Crystal; Space group; System; Method; Remark; Result
Y3GeTe2; C2/m; -; r²SCAN+rVV10; -; "interband imaginary permittivity ε″ at 0.5 eV 1.2; interband imaginary permittivity ε″ at 0.75 eV 0.98; interband imaginary permittivity ε″ at 1 eV 1.2; interband imaginary permittivity ε″ at 1.25 eV 1.5; interband imaginary permittivity ε″ at 1.5 eV 4.0; interband imaginary permittivity ε″ at 2 eV 8.8"
Sb in place of N at the interface of Pt(001) on GaN(0001); -; 1.42×10¹⁴ per cm²; DFT-HSE06; "a nearly equal site gives another shift; a lone dopant may differ; an idealized interface; the same calculation in r2SCAN failed its lab check on Si and Ge"; "ΔE (substituting for N in bulk GaN, relative to the main interface site) 5.08 eV; energy with respect to the main interfacial site when substituting for nitrogen in the fourth atomic layer of GaN 4.68 eV; energy of the dopant on an interfacial N site with respect to the main interface site 0.00 eV"
Cs3K2NpO6; C2/m; -; DFT-r2SCAN; -; computed band gap 1.57 eV
Sr4NiO6; R-3c; -; r²SCAN+U; -; "phonon cut-off frequency ν_max 552 cm^-1; highest zone-centre LO frequency 552 cm^-1; mean vibrational frequency 290 cm^-1; Debye temperature from the mean phonon frequency 557 K; maximum phonon gap width Δω_max 25 cm^-1; zero-point vibrational energy 54.0 meV per atom"
Na2Zn3GeP4; Cm; -; DFT-r2SCAN; -; formation enthalpy -0.40 eV atom⁻¹
MgGaAlTe4; I-4; -; r²SCAN+rVV10; -; "phonon free energy at 50 K 27 meV per atom; phonon free energy at 100 K 21 meV per atom; phonon free energy at 200 K -3 meV per atom; phonon free energy at 298 K -38 meV per atom; phonon free energy at 600 K -189 meV per atom; phonon free energy at 1000 K -448 meV per atom"
cubic perovskite KUO3; -; neutral uranium monovacancy, in the uranium-rich limit; r²SCAN+U; -; change in net magnetic moment 4 Bohr magnetons
La2RhTe; P21/m; -; r²SCAN+rVV10; -; "Drude plasma energy ħΩ_p 3.02 eV; r.m.s. Fermi speed 4.68 ×10⁵ m/s; ρ·λ 25.8 ×10⁻¹⁶ Ω m²; ħω_p,min 2.56 eV; plasma frequency along the direction where it is highest 3.74 eV; ρ_0λ along the best axis 16.7 ×10⁻¹⁶ Ω m²"
Y8Si3Te3Se; R-3m; -; r²SCAN+rVV10; -; computed band gap with SOC 0.00 eV
BaTiTeO6; P-31c; temperature: 300 K; DFT-r2SCAN; -; "a-axis lattice thermal conductivity of a single 100 nm grain 4.3 W/m·K; phonon thermal conductivity in the b direction inside one 100 nm grain 4.3 W/m·K; c-axis lattice thermal conductivity of a single 100 nm grain 2.2 W/m·K"
Ni2Cu3; Immm; -; DFT-r2SCAN; -; "unit-cell edge length a 2.500 angstrom; cell parameter along the b axis 3.512 angstrom; c 12.54 angstrom; crystallographic density D_x 9.289 g cm⁻³; mean distance to the closest neighbouring atom 2.465 angstrom"
Ba2P7Br; P21/m; (010) surface, ending in half a plane of P over P, Ba2P3Br, P, 2 P and P; r²SCAN+rVV10; -; E_surf 0.45 J m-2
K2CoS2; Ibam; -; r²SCAN+rVV10 shifted to the HSE06 gap; -; "optical absorption edge at 1 μm⁻¹ (direct transitions only) 3.70 eV; computed E_onset − E_g 0.01 eV; optical absorption edge at 10 μm⁻¹ (direct transitions only) 3.71 eV; linear absorption coefficient (direct transitions, 589 nm) 0.00 per μm; theoretical maximum power conversion efficiency of a 0.5 μm thick solar cell from direct absorption 0.5 %"
PdGeTe3; C2/m; -; r²SCAN+rVV10; -; "K/μ 1.81; longitudinal acoustic velocity 2.63 km s⁻¹; transverse sound velocity 1.48 km s⁻¹; mean acoustic wave velocity 1.65 km s⁻¹; Debye temperature T_D 158 K; minimal lattice thermal conductivity (k_min) 0.32 W/m·K"
BaIn; I4/mmm; -; PET-OMat-S (machine-learned potential); -; energy difference ΔE with respect to the P-1 phase -8.79 meV per atom
BiSe2; C2/m; -0.75% biaxial strain in the (001) plane; r²SCAN+D3(BJ); -; V/N 27.6 Å3/atom
KRuO4; I41/a; -; PBEsol+DMFT at 600 K; -; magnetic-ion share of the DMFT DOS at the gap edge where that share is smaller (0 if gapless or if a wide band sets the gap) 0.00 %
Mn2IrRu2PtAl2; P-4m2; -; DFT-PBEsol; without LO-TO splitting; highest-frequency Γ mode without LO–TO splitting 363 cm^-1
Ca2PdAl3; R-3m; -; TM; -; V/N 19.8 Å3/atom
Sr6ZnGa3; P21/m; -; DFT-r2SCAN; -; "Drude plasma energy ħΩ_p 1.64 eV; r.m.s. Fermi speed 1.93 ×10⁵ m/s; ρ·λ 42.8 ×10⁻¹⁶ Ω m²; ħω_p,min 0.85 eV; plasma frequency along the direction where it is highest 2.50 eV; ρ_0λ along the best axis 21.0 ×10⁻¹⁶ Ω m²"
YZrB4; P6/mmm; superlattice with 1/1 periodicity; HSE12s; -; computed band gap 0.00 eV
Pt5ZnAl2; Cmmm; -; DFT-r2SCAN; -; computed band gap 0.00 eV
Mn4AlC; I422; -; DFT-r2SCAN; without LO-TO splitting; highest-frequency Γ mode without LO–TO splitting 650 cm^-1
CaZn3Sn4O12; Im-3; -; DFT-r2SCAN; -; "electron density-of-states effective mass 0.25 m₀; 300 K effective density of conduction-band states N_C 3.1e+18 cm⁻³; energy distance from the lowest conduction band to the next 4.51 eV; effective mass of holes 7.9 m₀; hole DOS effective mass 22 m₀; effective valence band density of states (300 K) 2.6e+21 cm⁻³"